Calculated properties

[SevenNet-l3i5 (machine-learned potential)] Cs2KGaF6 (space group Fm-3m): unit-cell volume (40 atoms) = 767.6 Å³
[r2SCAN meta-GGA] MgHg3Se4 (space group Amm2): unit-cell volume = 460.4 Å³, number of atoms in the cell = 16
[r2SCAN meta-GGA] CaMoO4 (space group P4/nbm): unit-cell volume = 153.6 Å³, number of formula units Z = 2
[DFT-LDA] AlBN2 (space group P-4m2): unit-cell volume = 31.62 Å³, number of atoms in the cell = 4
[DFT (PBEsol)] HgGeO3 (space group R-3c): unit-cell volume (hexagonal axes, 30 atoms) = 322.6 Å³
[r2SCAN meta-GGA] HfTiN (space group C2/m): unit-cell volume = 168.8 Å³, number of atoms in the cell = 12
[DFT (PBE)] La2CoIn5Ga5 (space group I-4m2): unit-cell volume (Z = 2) = 619.1 Å³, volume per atom = 23.81 Å³
[DFT (PBE)] In3Al2GaP3As3 (space group P31m): unit-cell volume (Z = 1) = 299.1 Å³, volume per atom = 24.93 Å³